Formula & Space group & Case & Theory & Remark & Result \\
\hline
Na$_{2}$NiRh$_{3}$F$_{12}$ & R$\bar{3}$m, #166 & - & r2SCAN+U & - & magnetic moment 0.06 μ_B/atom \\
Cs$_{2}$PtF$_{6}$ & Fm$\bar{3}$m, #225 & - & PET-OMat-S (machine-learned potential) & - & volume per atom 22.0 Å3/atom \\
In$_{3}$GaAl$_{2}$Sb$_{6}$ & P$\bar{4}$m2, #115 & - & r2SCAN & - & volume per atom 32.1 Å3/atom \\
BeCu2SiSe4 & I-42m & - & PET-OMAD-S (machine-learned potential) & - & volume per atom 19.3 Å3/atom \\
(1 0 1)-oriented Li$_{2}$ZnSnSe$_{4}$ surface & I$\bar{4}$2m, #121 & - & r2SCAN+rVV10 & - & surface energy γ 0.62 J m-2 \\
GeSeS & P21/c & - & r2SCAN+D4 & - & vdW-corrected r2SCAN phonon thermal conductivity κ$_{ph}$ in the direction of best heat conduction at 300 K 3.2 W/(m·K) \\
Sr$_{3}$MgPt$_{3}$ & Cmcm, #63 & - & r2SCAN & - & intensity reflection coefficient at 450 nm 35 %; intensity reflection coefficient at 550 nm 41 %; intensity reflection coefficient at 633 nm 49 %; intensity reflection coefficient at 650 nm 50 % \\
MgTe$_{6}$O$_{13}$ & R$\bar{3}$, #148 & - & r2SCAN & - & electron DOS mass m$_{de}$ 5.1 m₀; conduction band effective density of states N$_{c}$ at 300 K 2.9e+20 cm^-3; splitting between the lowest and second-lowest conduction bands 0.05 eV; m$_{h}$* 5.2 m₀; valence band DOS mass 10 m₀; effective DOS N$_{v}$ (T = 300 K) 8e+20 cm^-3 \\
NiTaO$_{4}$ & I4$_{1}$md, #109 & - & Boltzmann equation in r2SCAN+U & without scattering by spins & ratio of κ$_{ph}$ along the most conductive direction to that along the least conductive (300 K, Boltzmann equation, r²SCAN+U) 1.30; κ$_{lat}$ along the lowest-conductivity axis (T = 300 K, BTE, r²SCAN+U) 7.71 W/(m·K); average κ$_{lat}$ (r2SCAN+U, 300 K) 8.50 W/(m·K) \\
AlSiS$_{3}$ & P$\bar{3}$1m, #162 & - & r2SCAN+rVV10 & - & hydrostatic pressure coefficient of the energy gap -137 meV/GPa; calculated V(dE_g/dV) 3.81 eV; calculated derivative of the smallest direct gap with respect to ln V 3.77 eV; bulk modulus of elasticity 27.9 GPa \\
TaMoIrPt & Pmmm, #47 & - & r2SCAN & - & plasma frequency 6.21 eV; rms Fermi velocity ⟨v_F²⟩^(1/2) 7.30 ×10⁵ m/s; figure of merit ρ$_{0λ}$ 9.69 ×10⁻¹⁶ Ω m²; minimum unscreened plasma frequency 6.00 eV; maximum plasma energy ħω_p 6.38 eV; ρλ product along the best axis 9.36 ×10⁻¹⁶ Ω m² \\
Hf$_{2}$ZrIrAg$_{2}$Al$_{3}$ & Amm2, #38 & - & r2SCAN & - & intensity reflection coefficient at 450 nm 48 %; intensity reflection coefficient at 550 nm 44 %; intensity reflection coefficient at 633 nm 50 %; intensity reflection coefficient at 650 nm 52 % \\
LaCu2Si2 & I4/mmm & - & r2SCAN & - & phonon free energy at 50 K 36 meV/atom; phonon free energy at 100 K 33 meV/atom; phonon free energy at 200 K 16 meV/atom; phonon free energy at 298 K -11 meV/atom; phonon free energy at 600 K -135 meV/atom; phonon free energy at 1000 K -359 meV/atom \\
(1 1 0)-oriented CaMgSi$_{2}$O$_{6}$ diopside surface & - & terminated by O (out of SiO$_{2}$) over SiO (out of SiO$_{2}$) and O & r2SCAN & - & position of filled surface states above the valence band edge 1.09 eV; unoccupied surface-state position below the conduction band edge 0.56 eV; mean tensile surface stress (τ$_{11}$ + τ$_{22}$)/2 2.3 N/m \\
ZnAl$_{2}$O$_{4}$ & R$\bar{3}$, #148 & - & r2SCAN0 & - & calculated band-gap energy 6.59 eV \\
rock-salt PbSe & Fm$\bar{3}$m, #225 & neutral vacant Se site, μ_Se at the Se-rich limit & r2SCAN+rVV10 & - & defect formation enthalpy ΔH$_{f}$ 2.62 eV \\